First-principles data

r²SCAN run on Nd4CdS5F4 (P4/nmm) finished: unit-cell volume = 527.8 Å³, number of formula units Z = 2